Nb$_2$ZrVB$_3$ [Cm] by DFT-PBEsol → N(E) within ~0.4 eV of E$_F$ 0.506 states/eV per atom, polycrystalline shear modulus in the Voigt-Reuss-Hill approximation 98.50 GPa, polycrystalline Young's modulus (Hill) 249.4 GPa, highest Γ-point phonon frequency of the simulation cell 675.5 cm^-1, alloy formation enthalpy from the C2/m parent compounds Nb$_2$V$_2$B$_3$ and Nb$_2$Zr$_2$B$_3$ 45.86 meV per atom, VRH Poisson's ratio 0.266
In$_2$B$_2$As$_3$Sb [Cm], point defect Va$_\text{In}^{0}$ (next to 2 As and 2 Sb), supercell size: 48 atoms by hybrid DFT (HSE06) → N(E) within ~0.4 eV of E$_F$ 0.042 states/eV per atom
YScGa [P4/nmm], Zr substituting for Y, 1 in 8 by hybrid DFT (HSE06) → N(E) within ~0.4 eV of E$_F$ 0.731 states/eV per atom
Co$_3$NiO$_8$ [R$\bar{3}$m] by rVV10 → N(E) within ~0.4 eV of E$_F$ 0.735 states/eV per atom, near-E$_F$ spin polarization -54.38 %, maximum spin magnetic moment on a single atom 0.704 μ_B
MgTi2Rh3 [P4/mmm] by DFT-PBEsol → N(E) within ~0.4 eV of E$_F$ 0.764 states/eV per atom
PrCoCuB$_2$ [F222] by PBEsol+SOC → N(E) within ~0.4 eV of E$_F$ 1.642 states/eV per atom, maximum spin magnetic moment on a single atom 1.809 μ_B, highest atom-resolved orbital moment m$_L$ in absolute value 1.515 μ_B
ZrTiMo$_2$S$_8$ [P$\bar{6}$m2] by GFN1-xTB (tight binding) (remark: doubtful: it relaxed to a cell whose proportions differ from the given one's by over 8%) → N(E) within ~0.4 eV of E$_F$ 0.389 states/eV per atom
NbW$_3$Se$_5$Te$_3$ [Cm], point defect Va$_\text{Se}^{0}$ (site 1 of 5), supercell size: 24 atoms by r2SCAN+rVV10 → N(E) within ~0.4 eV of E$_F$ 0.285 states/eV per atom
TiAl2 [I4/mmm], Hg substituting for Al, 1 in 18 by WC → N(E) within ~0.4 eV of E$_F$ 0.657 states/eV per atom
Co$_5$Pt$_6$ [Immm] by hybrid DFT (HSE06) (remark: doubtful: it relaxed to a cell whose proportions differ from the given one's by over 8%) → N(E) within ~0.4 eV of E$_F$ 0.357 states/eV per atom, near-E$_F$ spin polarization -29.92 %, maximum spin magnetic moment on a single atom 2.500 μ_B
Pt4S2SeOTe4 [Cm] by r2SCAN+rVV10+SOC → N(E) within ~0.4 eV of E$_F$ 0.244 states/eV per atom
CaAu$_{10}$Cu$_2$ [P$\bar{1}$], point defect Cu$_\text{Au}^{0}$ (10-fold site), supercell size: 26 atoms by DFT (LDA) → N(E) within ~0.4 eV of E$_F$ 0.278 states/eV per atom
CoPdAs$_6$ [C2/m] by DFT-PBEsol → N(E) within ~0.4 eV of E$_F$ 0.426 states/eV per atom, polycrystalline shear modulus in the Voigt-Reuss-Hill approximation 61.55 GPa, polycrystalline Young's modulus (Hill) 156.7 GPa, VRH Poisson's ratio 0.273, polycrystalline longitudinal sound velocity 5.331 km/s, polycrystalline shear wave velocity 2.981 km/s
TiNbPt$_2$Si$_2$ [P2$_1$/c], superlattice period 2 + 2 by WC (remark: doubtful: the average over energy may be far from the value at the Fermi level itself, and can even change the other way) → N(E) within ~0.4 eV of E$_F$ 0.555 states/eV per atom
Cu$_2$PtNiAl$_4$ [Imma] by DFT (r2SCAN) → N(E) within ~0.4 eV of E$_F$ 0.235 states/eV per atom, relative energy E$_{rel}$ (reference: P4/mmm ordering) -6.445 meV per atom
LaPdZnGa2 [F222] by hybrid DFT (HSE06) → N(E) within ~0.4 eV of E$_F$ 0.497 states/eV per atom
Sr$_2$TiPd$_3$As$_4$ [P$\bar{4}$m2] by HSEsol → N(E) within ~0.4 eV of E$_F$ 0.329 states/eV per atom
C15 TaV2 [Fd-3m], Co substituting for V, 1 in 16 by DFT-PBEsol → N(E) within ~0.4 eV of E$_F$ 0.960 states/eV per atom
MnCo$_2$Al$_2$Ga$_2$ [P4mm], superlattice period 1 + 1 by DFT-PBEsol → N(E) within ~0.4 eV of E$_F$ 0.641 states/eV per atom, near-E$_F$ spin polarization -28.55 %, maximum spin magnetic moment on a single atom 1.656 μ_B, spin-orbit-induced magnetic anisotropy energy (positive for an easy axis) 0.015 meV per atom, magnetocrystalline anisotropy energy per unit volume (positive values favor an easy axis) 0.189 MJ/m³, local orbital moment on the most magnetic species 0.033 μ_B
HfCo$_4$Ag [F$\bar{4}$3m] by hybrid DFT (HSE06) → N(E) within ~0.4 eV of E$_F$ 0.387 states/eV per atom, near-E$_F$ spin polarization -3.22 %, maximum spin magnetic moment on a single atom 1.999 μ_B
MoAs [P$\bar{6}$m2] by AM05 → N(E) within ~0.4 eV of E$_F$ 0.496 states/eV per atom
In$_5$GaTe$_8$ [I$\bar{4}$], [001] axis strained uniaxially by +3% by DFT (r2SCAN) → N(E) within ~0.4 eV of E$_F$ 0.301 states/eV per atom, elastic strain energy 2.446 meV per atom, uniaxial stress (tension positive) 0.752 GPa
TaV$_2$C$_2$ [R$\bar{3}$m] by hybrid DFT (HSE06) → N(E) within ~0.4 eV of E$_F$ 0.387 states/eV per atom
PtPd14Bi [Amm2] by MS-PBEl → N(E) within ~0.4 eV of E$_F$ 1.456 states/eV per atom
Ir4W4PO19 [Cm] by DFT (r2SCAN) → N(E) within ~0.4 eV of E$_F$ 0.282 states/eV per atom
Pd$_3$InSn$_2$ [Cmmm] by r2SCAN+rVV10 → N(E) within ~0.4 eV of E$_F$ 0.313 states/eV per atom
HfAgZn$_2$ [Immm] by DFT (LDA) → N(E) within ~0.4 eV of E$_F$ 0.408 states/eV per atom
La$_2$Pd$_4$GaAs$_3$ [C222], point defect Ag$_\text{Pd}$ (site 3 of 3), sublattice concentration 1/12 by DFT (r2SCAN) → N(E) within ~0.4 eV of E$_F$ 0.436 states/eV per atom
AuCu3-type PuAl$_3$, ε$_{biax}$ = +3% in the (001) plane by vdW-DF-cx+SOC → N(E) within ~0.4 eV of E$_F$ 1.141 states/eV per atom, maximum spin magnetic moment on a single atom 4.669 μ_B, highest atom-resolved orbital moment m$_L$ in absolute value 1.966 μ_B
TaTiMo2Al12 [I4/mmm] by DFT (r2SCAN) → N(E) within ~0.4 eV of E$_F$ 0.341 states/eV per atom
Sc3As2Se [P63/mmc] by DFT (LDA) → N(E) within ~0.4 eV of E$_F$ 0.328 states/eV per atom
1T-PdTe$_2$, point defect B$_\text{Te}$, sublattice concentration 1/18 by SOGGA → N(E) within ~0.4 eV of E$_F$ 0.493 states/eV per atom